Li5OsIrSi3 [R3m, No. 160] was studied in r²SCAN, where its cell volume (hexagonal axes) equals 439.8 Å³, its number of formula units Z equals 3 and its volume per atom equals 14.66 Å³.

Within r²SCAN, YPd4In [F-43m, No. 216] is found to have a conventional cell volume (24 atoms) of 430.3 Å³ and a volume per atom of 17.93 Å³.

Within PBEsol, Mo5W [P4/mmm, No. 123] is found to have a volume of the conventional unit cell (Z = 1) of 92.32 Å³ and a volume per atom of 15.39 Å³.

CeCu2Ge2 [I4/mmm, No. 139] was studied in PBEsol, where its cell volume V (Z = 2) equals 169.4 Å³.